According to r2SCAN, LuTlRb₂F₆ in Fm-3m has a unit cell volume (Z = 4) of 849.6 Å³.
According to MACE-MPA-0 (machine-learned potential), V₅S₄ in I4/m has a unit cell volume of 253.0 Å³, a number of formula units Z of 2 and a volume per atom of 14.06 Å³.
At the PET-MAD-S 1.6 (machine-learned potential) level, Zr5Ge3 in P63/mcm shows a unit cell volume (Z = 2) of 318.7 Å³.
According to MACE-MPA-0 (machine-learned potential), CuMo in P4/mmm has a unit cell volume (2 atoms) of 27.79 Å³.
At the r2SCAN level, Pd3Bi2 in Pmmn shows a unit cell volume of 202.8 Å³ and a number of atoms in the cell of 10.
According to PET-MAD-S 1.6 (machine-learned potential), BiCuN₂ in I-42d has a unit cell volume of 231.8 Å³, a number of formula units Z of 4 and a volume per atom of 14.49 Å³.
At the r2SCAN level, tetragonal PdO in P42/mmc shows a unit cell volume (4 atoms) of 50.04 Å³.
According to r2SCAN, KYS₂O₈ in R-3 has a unit cell volume (hexagonal axes, Z = 3) of 516.2 Å³ and a volume per atom of 14.34 Å³.
At the r²SCAN+U level, K4GaCr2F12 in I41md shows a unit cell volume of 1095 Å³, a number of formula units Z of 4 and a volume per atom of 14.41 Å³.
At the SevenNet-l3i5 (machine-learned potential) level, ordered Cs₀.₇₅Na₀.₂₅Te in Immm shows a unit cell volume of 815.3 Å³ and a number of atoms in the cell of 16.
According to rVV10, NiC₂N₂SeS in Cm has a unit cell volume (Z = 2) of 235.4 Å³.
According to SevenNet-l3i5 (machine-learned potential), GaAuZr in F-43m has a unit cell volume (Z = 4) of 254.7 Å³.
At the SevenNet-0 (machine-learned potential) level, PbTiBa₂O₆ in P4/mmm shows a unit cell volume (10 atoms) of 147.6 Å³ and a volume per atom of 14.76 Å³.
At the r2SCAN level, KGeB₃ in Cmcm shows a unit cell volume of 559.2 Å³ and a number of atoms in the cell of 40.
According to BEEF-vdW, Pd₂HfTe₆ in R-3 has a unit cell volume (hexagonal axes, 27 atoms) of 789.6 Å³ and a volume per atom of 29.25 Å³.
According to SevenNet-l3i5 (machine-learned potential), CrB-type NiB has a unit cell volume of 64.28 Å³ and a number of formula units Z of 4.
According to PET-OMAD-S (machine-learned potential), MoTi₂HfC₂N₂ in C2 has a unit cell volume (Z = 2) of 164.6 Å³ and a volume per atom of 10.29 Å³.
According to revTPSS, tetragonal InTlTe₂ in I4/mcm has a unit cell volume of 514.4 Å³, a number of formula units Z of 4 and a volume per atom of 32.15 Å³.
At the PET-OMAD-S (machine-learned potential) level, Ga₃InAs₂P₂ in Pm shows a unit cell volume of 181.2 Å³ and a number of formula units Z of 1.
At the Stillinger-Weber (force field) level, HgCdSeTe in Cm shows a unit cell volume of 495.0 Å³, a number of formula units Z of 4 and a volume per atom of 30.94 Å³.
According to r2SCAN, LuAgTe₂ in P-3m1 has a unit cell volume of 112.3 Å³ and a number of atoms in the cell of 4.
According to r2SCAN, M-type GdTaO4 in C2/c has a unit cell volume (Z = 4) of 303.2 Å³ and a volume per atom of 12.63 Å³.
At the PBE level, Cu₃O₂Se in P-6m2 shows a unit cell volume of 171.7 Å³ and a number of formula units Z of 2.
According to N12, HfAu2 in P6/mmm has a unit cell volume of 53.80 Å³ and a number of formula units Z of 1.